First-principles data

We ran SevenNet-0 (machine-learned potential) on Zr3B4 (space group #71) and found that its formation energy from the elements is -0.8 eV/atom.
When Ta3NbW (space group C2/m) is calculated with DFT (r2SCAN), the formation energy from the elements is 0.0 eV/atom.
When Cs2Cd3Te4 (space group #72) is calculated with DFT (r2SCAN), the formation energy from the elements is -0.9 eV/atom.
When Pb2HgZnTe4 (space group Pmm2) is calculated with N12, the formation energy from the elements is -0.1 eV/atom.
We ran r2SCAN+rVV10 on CdFeCl14 (space group #1) and found that its formation energy from the elements is -0.6 eV/atom.
When C12H2F8N2 (space group #14) is calculated with r2SCAN+rVV10, the formation energy from the elements is -0.5 eV/atom.
When TiPdNiAl (space group #187) is calculated with RPA@r2SCAN, the formation energy from the elements is -0.6 eV/atom.
When Ba3Au2Zn (space group P4/mmm) is calculated with DFT (r2SCAN), the formation energy from the elements is -0.6 eV/atom.
We ran r2SCAN+U on La5NiRe3O16 (space group #2) and found that its formation energy from the elements is -2.9 eV/atom.
We ran DFT (r2SCAN) on Y4NiZn (space group #216) and found that its formation energy from the elements is -0.2 eV/atom.
When Cu3MoO6 (space group #2) is calculated with DFT (r2SCAN), the formation energy from the elements is -1.2 eV/atom.
We ran r2SCAN+rVV10 on K2CaHgBiAs (space group #26) and found that its formation energy from the elements is -0.7 eV/atom.
We ran hybrid DFT (HSE06) on Ta6Mo5Co (space group #71) (remark: doubtful: it includes the strain energy of another functional's geometry) and found that its formation energy from the elements is -0.2 eV/atom.
When GeSi9C2 (space group #156) is calculated with DFT-LDA (remark: doubtful: it includes the strain energy of another functional's geometry), the formation energy from the elements is 0.6 eV/atom.
We ran r2SCAN+rVV10 on cesium hexachloroosmate (space group #139) and found that its formation energy from the elements is -1.6 eV/atom.
When Pd2PtTe2 (space group #72) is calculated with DFT (r2SCAN), the formation energy from the elements is -0.3 eV/atom.
When KTl2RuBr6 (space group #148) is calculated with r2SCAN+rVV10, the formation energy from the elements is -0.9 eV/atom.
We ran r2SCAN+rVV10 on Cs2ZrP2 (space group #72) and found that its formation energy from the elements is -0.9 eV/atom.
We ran r2SCAN+rVV10 on HgZnBr4 (space group #88) and found that its formation energy from the elements is -0.8 eV/atom.
We ran DFT (r2SCAN) on Pt6Si5 (space group #11) and found that its formation energy from the elements is -0.7 eV/atom.
When Ba4Sm4Zn3PtO15 (space group #186) is calculated with DFT (r2SCAN), the formation energy from the elements is -2.7 eV/atom.
We ran r2SCAN+rVV10 on K2RuBr6 (space group #12) and found that its formation energy from the elements is -1.1 eV/atom.
When Ta2GeC (space group P63/mmc) is calculated with DFT (r2SCAN), the formation energy from the elements is -0.5 eV/atom.
We ran DFT (r2SCAN) on TlSiP (space group R3m) and found that its formation energy from the elements is 0.2 eV/atom.